First-principles data

Within LAK, KLaSnTiO6 (space group F-43m) is found to have a unit cell volume (Z = 4) of 514.9 Å³.